Co2Ti (P63/mmc, no. 194); DFT (r2SCAN); energy above the ground-state hull: 50 meV atom⁻¹; E_coh: 4.93 eV/atom; total DOS at the Fermi energy: 1.09 per eV per atom; bare electronic specific heat coefficient γ: 7.74 mJ/(mol K²); density: 7.37 g cm⁻³